DFT results

SrCaNb2O6 (space group #26) by r2SCAN meta-GGA → volume of the conventional unit cell (20 atoms) 253.4 Å³
Cu2BS3 (space group #36) by r2SCAN meta-GGA → volume of the conventional unit cell 365.3 Å³, number of atoms in the cell 24
Lu2PBi (space group R-3m) by MACE-MPA-0 (machine-learned potential) → volume of the conventional unit cell (hexagonal axes, Z = 3) 299.1 Å³
GaTaO4 (space group #18) by r2SCAN meta-GGA → volume of the conventional unit cell (Z = 2) 129.5 Å³, volume per atom 10.79 Å³
SnSTe (space group P2/m) by rVV10 → volume of the conventional unit cell 170.9 Å³, number of formula units Z 2
AgInSe2 (space group #227) by r2SCAN meta-GGA → volume of the conventional unit cell (Z = 16) 1442 Å³
NaYSSe (space group #160) by r2SCAN meta-GGA → volume of the conventional unit cell (hexagonal axes) 288.2 Å³, number of atoms in the cell 12
AgHg2AlS4 (space group I-42m) by r2SCAN meta-GGA → volume of the conventional unit cell 377.4 Å³, number of atoms in the cell 16
TiNbCo2Cu (space group Ama2) by MACE-MPA-0 (machine-learned potential) → volume of the conventional unit cell (Z = 8) 549.0 Å³
Re2C (space group R3m) by r2SCAN meta-GGA → volume of the conventional unit cell (hexagonal axes) 104.2 Å³, number of atoms in the cell 9
AuNi3Sn4 (space group #51) by vdW-DF-cx → volume of the conventional unit cell (16 atoms) 296.4 Å³
Na2Cd2F4BrCl (space group #107) by GGA-PBEsol → volume of the conventional unit cell (20 atoms) 394.9 Å³, volume per atom 19.74 Å³
DyYCu2O2Se2 (space group #99) by r2SCAN meta-GGA → volume of the conventional unit cell 130.5 Å³, number of atoms in the cell 8
CsTa14W20Sb4 (space group #123) by r2SCAN meta-GGA → volume of the conventional unit cell 742.2 Å³, number of formula units Z 1, volume per atom 19.03 Å³
Li2RhGa (space group F-43m) by PET-OMAD-S (machine-learned potential) → volume of the conventional unit cell (16 atoms) 206.5 Å³
CaWN2 (space group #194) by r2SCAN meta-GGA → volume of the conventional unit cell 179.2 Å³, number of formula units Z 4, volume per atom 11.20 Å³